First-principles data

We ran r2SCAN+SOC on FeRh6Cu (space group P4/mmm) and found that its magnetic polarization J (spin only) is 0.59 T.
When Rh2UO6 (space group P42/mnm) is calculated with r²SCAN, the Rh c-axis RMS displacement at 298 K is 0.052 angstrom, the root mean square atomic displacement (Rh, ⊥ c, 298 K) is 0.055 angstrom, the U c-axis RMS displacement at 298 K is 0.051 angstrom, the root mean square atomic displacement (U, ⊥ c, 298 K) is 0.056 angstrom, the O c-axis RMS displacement at 298 K is 0.069 angstrom and the root mean square atomic displacement (O, ⊥ c, 298 K) is 0.085 angstrom.
When Sb2Se2Te (space group R3m) (+1.5% shear strain between [11-20] and [1-100]) is calculated with TASK, the computed Eg^dir is 0.748 eV.
We ran HISS+SOC on Mo4W5 (space group P-3m1) (+3% shear strain between [1-100] and [0001]) and found that its DOS within ~0.2 eV of EF is 0.283 states/eV per atom, its E_strain is 7.901 meV/atom and its stress in shear is 5.564 GPa.